Calculated properties

Calculations on HfO10VW2 in Cm, no. 8 with DFT (PBEsol) (remark: another spin order may be lower) yield a total spin moment of 0.60 μB per formula unit.
Calculations on Ce2CuO4 in Cmce, no. 64 with r2SCAN meta-GGA (remark: another spin order may be lower) yield a total spin moment of 1.51 μB per formula unit.
With DFT (PBE), we obtain for C5CrTa4 in R-3m, no. 166 (remark: another spin order may be lower) a total spin moment of 1.75 μB per formula unit.
With DFT (PBE), we obtain for In2Mn21P6 in Fm-3m, no. 225 (remark: another spin order may be lower) a total spin moment of 27.8 μB per formula unit.
With r2SCAN meta-GGA, we obtain for NO5Sc8 in Pmmm, no. 47 a total spin moment of 0.00 μB per formula unit.
Calculations on BeTe4Zn3 in R3m, no. 160 with r2SCAN+rVV10 yield a total spin moment of 0.00 μB per formula unit.
With vdW-DF-cx+U, we obtain for EuSn2 in P-3m1, no. 164 (remark: another spin order may be lower) a total spin moment of 7.03 μB per formula unit.
Calculations on Sr2InNpO6 in P21/c with r2SCAN+U yield a total spin moment of 0.00 μB per formula unit.
Calculations on tetragonal MoO6Sr2Zn with DFT (PBE) yield a total spin moment of 0.00 μB per formula unit.
With r2SCAN meta-GGA, we obtain for Ca8F12O40Si19 in P1, no. 1 a total spin moment of 0.00 μB per formula unit.
Calculations on Ba4InReO8 in Cmmm with r2SCAN meta-GGA yield a total spin moment of 0.00 μB per formula unit.
With rev-vdW-DF2, we obtain for beta-HfIN a total spin moment of 0.00 μB per formula unit.
Calculations on AuReTaTi in P4/nmm, no. 129 with DFT (PBEsol) yield a total spin moment of 0.00 μB per formula unit.
Calculations on ZrVGe in P4/nmm with r2SCAN meta-GGA yield a total spin moment of 0.00 μB per formula unit.
With DFT (PBE), we obtain for MoNbO8V2 in Cmmm, no. 65 (remark: another spin order may be lower) a total spin moment of 3.71 μB per formula unit.
Calculations on Li2SnPoO6 in Pnn2 with r2SCAN+rVV10 yield a total spin moment of 0.00 μB per formula unit.
Calculations on BeIr2O12Sr4Zn in P-1, no. 2 with r2SCAN meta-GGA yield a total spin moment of 0.00 μB per formula unit.
Calculations on FeMo4Ta5 in R-3m, no. 166 with r2SCAN meta-GGA yield a total spin moment of 0.00 μB per formula unit.
Calculations on MoNb2O12Se2 in C2, no. 5 with HSE06+D3 yield a total spin moment of 0.00 μB per formula unit.
Calculations on PtTe3V2 in R-3c, no. 167 with r2SCAN+rVV10 yield a total spin moment of 0.00 μB per formula unit.
Calculations on BLaN in Cmcm, no. 63 with r2SCAN meta-GGA yield a total spin moment of 0.00 μB per formula unit.
Calculations on Ge2Ni in Cmce, no. 64 with r2SCAN meta-GGA yield a total spin moment of 0.00 μB per formula unit.
Calculations on LaLiNi in Pnma, no. 62 with DFT (PBEsol) yield a total spin moment of 0.00 μB per formula unit.
Calculations on Cu5As2 in Ibam with r2SCAN meta-GGA yield a total spin moment of 0.00 μB per formula unit.
Calculations on CoFeMnNi5 in P4/mmm, no. 123 with DFT (PBEsol) (remark: another spin order may be lower) yield a total spin moment of 10.30 μB per formula unit.
With r2SCAN meta-GGA, we obtain for Sc4CdZn3 in P4/mmm a total spin moment of 0.00 μB per formula unit.
Calculations on Cr2MnGe in I-4m2 with r2SCAN meta-GGA yield a total spin moment of 2.97 μB per formula unit.
With r2SCAN meta-GGA, we obtain for CoCs2P2 in Cmcm, no. 63 (remark: the magnetic order is undecided) a total spin moment of 0.00 μB per formula unit.
With r2SCAN meta-GGA, we obtain for CuS2Ti in P-3m1, no. 164 a total spin moment of 0.79 μB per formula unit.
Calculations on Ag3Ni5 in Cmmm, no. 65 with r2SCAN meta-GGA yield a total spin moment of 2.81 μB per formula unit.
With r2SCAN meta-GGA, we obtain for CuO3W in P4mm, no. 99 a total spin moment of 0.00 μB per formula unit.
With r2SCAN+U, we obtain for Fe2Mo3O12 in P-1, no. 2 a total spin moment of 0.00 μB per formula unit.